DFT results

- ScHfNiPt (F-43m): DFT (r2SCAN) interband ε2 (3 eV) 8.1, interband ε2 (5 eV) 9.3
- Cu2InGa3 (P-4m2): DFT (r2SCAN) interband ε2 (3 eV) 8.5, interband ε2 (5 eV) 4.6
- tetragonal intermetallic HfIrAl₅ (P4/mmm): DFT (r2SCAN) interband ε2 (0.5 eV) 30, interband ε2 (0.75 eV) 24, interband ε2 (1 eV) 20, interband ε2 (1.25 eV) 22, interband ε2 (1.5 eV) 20, interband ε2 (2 eV) 18
- orthorhombic SbSe (Imm2): r²SCAN+rVV10 interband ε2 (0.5 eV) 21, interband ε2 (0.75 eV) 23, interband ε2 (1 eV) 21, interband ε2 (1.25 eV) 18, interband ε2 (1.5 eV) 16, interband ε2 (2 eV) 13
- Zr2NiN (Cmcm): DFT (r2SCAN) interband ε2 (3 eV) 13, interband ε2 (5 eV) 6.8
- Er2Mn3Si5 (P4/mnc): DFT (r2SCAN) interband ε2 (3 eV) 15, interband ε2 (5 eV) 11
- monoclinic intermetallic Sc₃Pd₂Zn₄ (C2/m): DFT (r2SCAN) interband ε2 (3 eV) 9.8, interband ε2 (5 eV) 9.1
- tetragonal calcium nickel silicide (CaNi₂Si₂) (P4/nmm): DFT (r2SCAN) interband ε2 (3 eV) 7.1, interband ε2 (5 eV) 7.3
- monoclinic scandium nickel indium germanide (Sc₄Ni₂InGe₄) (C2/m): DFT (r2SCAN) interband ε2 (0.5 eV) 45, interband ε2 (0.75 eV) 29, interband ε2 (1 eV) 28, interband ε2 (1.25 eV) 27, interband ε2 (1.5 eV) 23, interband ε2 (2 eV) 20
- MoSi2-type FeAl₂ (I4/mmm): DFT (r2SCAN) interband ε2 (3 eV) 28, interband ε2 (5 eV) 17
- tetragonal lanthanum nickel silicide (LaNiSi₃) (I4mm): DFT (r2SCAN) interband ε2 (0.5 eV) 49, interband ε2 (0.75 eV) 40, interband ε2 (1 eV) 35, interband ε2 (1.25 eV) 27, interband ε2 (1.5 eV) 25, interband ε2 (2 eV) 26
- cubic intermetallic YAgZnAl (F4̄3m): DFT (r2SCAN) interband ε2 (0.5 eV) 2.0, interband ε2 (0.75 eV) 4.9, interband ε2 (1 eV) 6.6, interband ε2 (1.25 eV) 9.6, interband ε2 (1.5 eV) 16, interband ε2 (2 eV) 35